At the r2SCAN+U level, orthorhombic FeCr4F12 (Immm) shows a density of 3.65 g/cm³.